{"compound": "Zr-Ni-Ga-Bi compound Zr2Ni2GaBi", "space_group": "No. 122", "system": "free carriers (electrons)", "method": "HSE06 + SOC", "Seebeck coefficient at 300 K (doping 1e+18 per cm³) [μV/K]": -498, "Seebeck coefficient at 300 K (doping 1e+19 per cm³) [μV/K]": -307, "Seebeck coefficient at 300 K (doping 1e+20 per cm³) [μV/K]": -149, "Seebeck coefficient at 300 K (doping 1e+21 per cm³) [μV/K]": -38}
{"compound": "CsBiMn2I8 (cesium bismuth manganese iodide)", "space_group": "No. 148", "method": "r2SCAN+U+rVV10", "energy above hull [meV/atom]": 71, "density [g/cm³]": 4.83, "formation energy with spin-orbit coupling [eV/atom]": -0.804}
{"compound": "C8H10KNO6S", "space_group": "No. 2", "method": "r2SCAN+rVV10", "mean Bader charge (K) [e]": 0.90, "mean Bader charge (C) [e]": 0.28, "mean Bader charge (O) [e]": -1.33, "mean Bader charge (N) [e]": -1.36, "mean Bader charge (H) [e]": 0.23, "mean Bader charge (S) [e]": 3.96}
{"compound": "selenious anhydride", "space_group": "No. 41", "method": "r2SCAN+D3(BJ)", "density [g/cm³]": 3.876, "mean distance to the nearest neighbour [Å]": 1.633, "lattice constant a [Å]": 5.810, "lattice constant b [Å]": 5.636, "lattice constant c [Å]": 5.807, "mean distance from the Se site to its 2 nearest neighbours [Å]": 1.633, "expt.": "SeO2 (downeyite, P42/mbc): density = 4.161 g/cm³ (X-ray)"}
{"compound": "SrAl2Si2O8", "space_group": "C2/c", "method": "DFT (r2SCAN)", "mean phonon frequency (Sr) [cm-1]": 112, "mean phonon frequency (Al) [cm-1]": 494, "mean phonon frequency (Si) [cm-1]": 602, "mean phonon frequency (O) [cm-1]": 508}
{"compound": "MgB2O4", "space_group": "C2/c", "method": "DFT (r2SCAN)", "mean phonon frequency (Mg) [cm-1]": 315, "mean phonon frequency (B) [cm-1]": 846, "mean phonon frequency (O) [cm-1]": 592}
{"compound": "Mg4Pd3Cu", "space_group": "R-3m", "method": "DFT (r2SCAN)", "interband ε2 (0.5 eV)": 44, "interband ε2 (0.75 eV)": 11, "interband ε2 (1 eV)": 4.7, "interband ε2 (1.25 eV)": 2.9, "interband ε2 (1.5 eV)": 2.3, "interband ε2 (2 eV)": 4.3}
{"compound": "Mg4Mo3O12 (magnesium molybdenum oxide)", "space_group": "No. 62", "method": "r2SCAN+U", "electron mass (along a) [m_e]": 4.8, "electron mass (along b) [m_e]": 11}
{"compound": "FeRh8", "space_group": "I4/mmm", "method": "r2SCAN + SOC", "magnetic anisotropy constant [MJ/m³]": 1.63, "magnetic anisotropy energy [meV per magnetic atom]": 1.2, "spin magnetisation [T]": 0.17}
{"compound": "BaGd2O4 (barium gadolinium oxide)", "space_group": "No. 227", "method": "DFT (r2SCAN)", "bulk over shear modulus": 3.33, "longitudinal sound speed [km/s]": 4.74, "transverse sound speed [km/s]": 2.20, "mean sound speed [km/s]": 2.47, "Debye temperature [K]": 279, "minimum lattice thermal conductivity [W/(m K)]": 0.73}
{"compound": "KAlSbH", "space_group": "No. 160", "system": "+2% biaxial (0001) strain at constant perpendicular cell length", "method": "DFT (PBEsol)", "remark": "without LO-TO splitting", "highest zone-center phonon frequency [cm-1]": 1542}
{"compound": "rock-salt magnesium monoxide", "system": "Al substitutional on Mg next to a Ga substitutional on Mg", "method": "hybrid DFT (HSE06)", "remark": "shallow levels aren't counted", "highest stable charge [e]": 2, "lowest stable charge [e]": 0}
{"compound": "LaAs2P3", "space_group": "No. 11", "method": "DFT (r2SCAN)", "electrons per atom (filled shells, La 5d)": 1.9, "band centre from the Fermi level (filled shells, La 5d) [eV]": -3.60, "electrons per atom (filled shells, La 4f)": 0.2, "band centre from the Fermi level (filled shells, La 4f) [eV]": -1.99, "electrons per atom (filled shells, As 4s)": 1.6, "band centre from the Fermi level (filled shells, As 4s) [eV]": -11.08}
{"compound": "monolayer MoSSe (Se side down) on ZrSiTe", "method": "r2SCAN+rVV10 with HSE06 band edges", "remark": "this method failed a lab check: a barrier's change between two contacts, against spectra", "electron barrier [eV]": 1.314, "hole barrier [eV]": 0.633}
{"compound": "silver(I) sulfide", "space_group": "No. 63", "system": "hole carriers", "method": "r2SCAN + SOC", "Seebeck coefficient at 300 K (doping 1e+18 per cm³) [μV/K]": 622, "Seebeck coefficient at 300 K (doping 1e+19 per cm³) [μV/K]": 424, "Seebeck coefficient at 300 K (doping 1e+20 per cm³) [μV/K]": 231, "Seebeck coefficient at 300 K (doping 1e+21 per cm³) [μV/K]": 83}
{"compound": "V-Au-Sn compound V6AuSn", "space_group": "No. 200", "method": "DFT (r2SCAN)", "remark": "With all its spins parallel, the crystal lies 49 meV per spin above this order in r2SCAN, which is far less than in the model. So its spins don't follow the model, and none of these values can be relied on", "Curie Weiss temperature [K]": -1060}
{"compound": "Tb3ReO7 (terbium rhenium oxide)", "space_group": "No. 38", "method": "DFT (r2SCAN)", "bulk over shear modulus": 1.94, "longitudinal sound speed [km/s]": 5.23, "transverse sound speed [km/s]": 2.89, "mean sound speed [km/s]": 3.22, "Debye temperature [K]": 407, "minimum lattice thermal conductivity [W/(m K)]": 1.1}
{"compound": "Y6PdAs2Se3", "space_group": "C2/m", "method": "DFT (r2SCAN)", "states at the Fermi level per eV per atom of its element (Y 4d)": 0.77, "states at the Fermi level per eV per atom of its element (Pd 4d)": 0.097, "states at the Fermi level per eV per atom of its element (As 4s)": 0.004, "states at the Fermi level per eV per atom of its element (As 4p)": 0.076, "states at the Fermi level per eV per atom of its element (Se 4p)": 0.069}
{"compound": "Cu2ZrTeSe2", "space_group": "No. 12", "method": "DFT (r2SCAN)", "distance to the next valence band [eV]": 0.14}
{"compound": "Pt-Ni compound PtNi4", "space_group": "No. 87", "system": "-1.5% uniaxial deformation along [110]", "method": "DFT (r2SCAN)", "net magnetic moment [μB/atom]": 0.70}
{"compound": "Ga2PoSe2", "space_group": "No. 109", "method": "r2SCAN+rVV10", "nearest neighbours (Ga–Se) [Å]": 2.42, "nearest neighbours (Ga–Po) [Å]": 2.66}
{"compound": "ZnIrSbO6", "space_group": "P42nm", "system": "at 300 K", "method": "DFT (r2SCAN)", "median free path (heat carriers) [nm]": 75, "median speed (heat carriers) [km/s]": 3.3, "median lifetime (heat carriers) [ps]": 18}
{"compound": "NH4La(C2O4)(SO4)·H2O", "space_group": "No. 14", "method": "r2SCAN+rVV10", "shear modulus [GPa]": 15.5, "Young's modulus [GPa]": 41.6, "Poisson ratio": 0.34, "density [g/cm³]": 2.93, "hydrostatic bulk modulus [GPa]": 42.2, "universal anisotropy index": 3.0}
{"compound": "Sc2Zr2SbAs", "space_group": "No. 107", "method": "DFT (r2SCAN)", "computed band gap with spin-orbit coupling [eV]": 0.00}
{"compound": "hexagonal Ta2AlC(0001) on top of tetragonal MnIr(101)", "method": "r2SCAN+rVV10", "work of separation [J/m²]": 5.68, "shortest distance across [Å]": 2.52, "contact potential [eV]": 0.12}
{"compound": "CaMgPH", "space_group": "No. 129", "method": "DFT (PBEsol)", "elastic Debye temperature [K]": 472.4}
{"compound": "KCa2NpBr8 (potassium calcium neptunium bromide)", "space_group": "No. 10", "method": "r2SCAN+rVV10", "hole mass (along [10−1]) [m_e]": 25, "hole mass (at 3° from [101]) [m_e]": 40}
{"compound": "Mn4FeGe (manganese iron germanide)", "space_group": "No. 12", "method": "DFT (r2SCAN)", "largest atomic moment [μB]": 3.45, "magnetisation [T]": 0.00, "size of the spin polarisation at Fermi level [%]": 0.00, "lead of parallel spins over the best other order [meV per magnetic atom]": -149}
{"compound": "CdSb2 (cadmium antimonide)", "space_group": "No. 98", "method": "r2SCAN+rVV10", "mean Bader charge (Cd) [e]": 0.40, "mean Bader charge (Sb) [e]": -0.20}
{"compound": "Co-Pt compound Co4Pt", "space_group": "No. 74", "method": "DFT (r2SCAN)", "net magnetic moment [μB/atom]": 1.60}
{"compound": "La-Mg-Zn compound La2Mg5Zn12", "space_group": "No. 166", "method": "DFT (r2SCAN)", "states at the Fermi level per eV per atom of its element (La 5d)": 0.82, "states at the Fermi level per eV per atom of its element (La 4f)": 0.10, "states at the Fermi level per eV per atom of its element (Zn 3d)": 0.005}
{"compound": "Ba3ScIr2O9", "space_group": "P-3m1", "method": "DFT (r2SCAN)", "mean Bader charge (Ba) [e]": 1.59, "mean Bader charge (Sc) [e]": 2.07, "mean Bader charge (Ir) [e]": 1.90, "mean Bader charge (O) [e]": -1.18}